Calculated properties

Within r²SCAN, NaSmP₂S₆ in P2₁/c is found to have a mean electron mass of 3.80 electron masses. Rb₂PtCl₂F₄ in I4/mmm was studied in r²SCAN, where its mean electron mass equals 0.84 electron masses. ZrGeTeSe3 in Cmc21 was studied in r2SCAN+rVV10, where its mean electron mass equals 0.50 electron masses. Within r2SCAN+U+rVV10, KPb₂CrBr₈ in P2/m is found to have a mean electron mass of 3.50 electron masses. Tl₅Te₂Br in I4/mcm was studied in r2SCAN+rVV10, where its mean electron mass equals 0.24 electron masses. TiTa2O6 in C2/m was studied in r2SCAN+U, where its mean electron mass equals 1.30 electron masses. Within r2SCAN+U+rVV10, AcFe₂Cl₈ in P-1 is found to have a mean electron mass of 33.00 electron masses. LiNbRhGa in F-43m was studied in DFT-LDA, where its mean electron mass equals 0.25 electron masses. Within HSE, CsCdBiCl₆ in P312 is found to have a mean electron mass of 1.14 electron masses. Within r²SCAN, CaAgP in F-43m is found to have a mean electron mass of 0.14 electron masses. Within r²SCAN, silver hexafluorotantalate (AgTaF₆) in P-31c is found to have a mean electron mass of 4.50 electron masses. Cs₂CoPd₃F₁₂ in P-1 was studied in r2SCAN+U, where its mean electron mass equals 5.20 electron masses. Within r²SCAN, Cu2MgSiSe4 in I-42m is found to have a mean electron mass of 0.18 electron masses. RbNa2UBr6 in R3 was studied in r2SCAN+U, where its mean electron mass equals 44.00 electron masses. RaIn₂O₄ in P2₁/m was studied in r²SCAN, where its mean electron mass equals 0.29 electron masses. C₁₂H₁₂N₂Te₂ in P-1 was studied in r2SCAN+D3(BJ), where its mean electron mass equals 1.25 electron masses. Within PBEsol+D3(BJ), NaSbF6 in R-3 (on the lattice of NaBiF6) is found to have a mean electron mass of 0.88 electron masses. Sr2AuBiO6 in C2/m was studied in GGA-PBEsol (remark: doubtful), where its mean electron mass equals 0.69 electron masses. Within r2SCAN+rVV10, HgNpSnI₆ in P312 is found to have a mean electron mass of 12.00 electron masses. Within r2SCAN+rVV10, Ba₂Ag₂ThSe₅ in C2/m is found to have a mean electron mass of 0.56 electron masses. Within r²SCAN, YScO2S in P4mm is found to have a mean electron mass of 0.92 electron masses. cadmium aluminate (CdAl₂O₄) in Imma (+4.5% biaxial strain parallel to (001)) was studied in r²SCAN, where its mean electron mass equals 0.30 electron masses. InGaSTe in R3m was studied in rVV10, where its mean electron mass equals 0.11 electron masses. Within r²SCAN, AgTeO₄ in Cccm is found to have a mean electron mass of 1.60 electron masses.